crystal; space group; method; remark; result
rock-salt magnesium oxide; -; PET-MAD-S 1.6 (machine-learned potential); -; "unit-cell volume 74.23 Å³; number of atoms in the cell 8"
CrP (chromium phosphide); Pnma; DFT (r2SCAN); -; unit-cell volume (Z = 4) 111.4 Å³
KB3O5 (potassium triborate); P21/c; PBE+D3; -; "unit-cell volume 1314 Å³; number of atoms in the cell 108; volume per atom 12.17 Å³"
Al1 Pt2 W1; P4/mmm; DFT (LDA); -; "unit-cell volume 57.35 Å³; number of formula units Z 1"
rosiaite (lead metaantimonate); -; DFT (r2SCAN); -; "unit-cell volume (Z = 1) 132.5 Å³; volume per atom 14.72 Å³"
Hf3 Li8 N8 Ti1; P3m1; DFT (r2SCAN); -; "unit-cell volume 192.4 Å³; number of formula units Z 1"
Ag1 Al3; P63/mmc; rSCAN; -; "unit-cell volume 143.6 Å³; number of atoms in the cell 8"
Mo2 Ta1 W1; Fm-3m; DFT-PBEsol; -; "unit-cell volume (Z = 4) 254.4 Å³; volume per atom 15.90 Å³"
B1 In2 Pd6; Fm-3m; DFT (r2SCAN); -; unit-cell volume (36 atoms) 547.5 Å³
AlB2-type tungsten diboride; P6/mmm; DFT-PBEsol; -; unit-cell volume (3 atoms) 26.09 Å³
Al1 B2 In1 N4; Pm; DFT-PBE; -; "unit-cell volume 83.86 Å³; number of formula units Z 1; volume per atom 10.48 Å³"
Ag2 Tm1 Y1; Fm-3m; MACE-MPA-0 (machine-learned potential); -; "unit-cell volume 380.8 Å³; number of atoms in the cell 16"
rutile-type magnesium hydride; -; DFT (LDA); -; "unit-cell volume (Z = 2) 58.25 Å³; volume per atom 9.708 Å³"
C8 Ge1 Si7; R3m; DFT (r2SCAN); -; "unit-cell volume (hexagonal axes) 505.3 Å³; number of formula units Z 3"
Mg3Bi2 (magnesium bismuthide); Pn-3m; DFT-PBE; -; unit-cell volume (10 atoms) 319.8 Å³
Co2 Ge2 La1; I4/mmm; PBEsol+U; -; unit-cell volume (10 atoms) 165.4 Å³
Al1 V4 W3; Im-3m; DFT (r2SCAN); -; "unit-cell volume 229.4 Å³; number of formula units Z 2"
Sm2Y2ZrFe25; Cmmm; DFT-PBE; -; "unit-cell volume (Z = 2) 849.0 Å³; volume per atom 14.15 Å³"
Ag1 Au1 Se1; P21/m; PET-OMat-S+D3(BJ) (machine-learned potential); doubtful: it relaxed to a cell whose proportions differ from the given one's by over 8%; "unit-cell volume (Z = 2) 139.3 Å³; volume per atom 23.22 Å³"
Fe3 Mg3 O16 P4; P1; r2SCANh; -; "unit-cell volume 321.1 Å³; number of atoms in the cell 26"
Hf1 Ta2 W3; P-3m1; DFT-PBEsol; -; "unit-cell volume (6 atoms) 101.4 Å³; volume per atom 16.90 Å³"
Cu2 Zn1 Zr1; Fm-3m; PBEsol+SOC; -; "unit-cell volume 229.5 Å³; number of atoms in the cell 16"
L12 Ag3In; -; DFT (r2SCAN); -; "unit-cell volume 73.60 Å³; number of atoms in the cell 4"
Hf1 Ni1 Pd2; I4/mmm; DFT-PBEsol; -; "unit-cell volume 117.4 Å³; number of atoms in the cell 8; volume per atom 14.68 Å³"